Calculations on a film of Fe(110) on rock salt-type VN(001) with r2SCAN+rVV10 yield an ideal work of separation of 2.72 J/m², a W_adh (upper limit 2 × metal surface energy) of 2.72 J/m², a θ_c of 92 ° and an interfacial distance of 1.72 Å.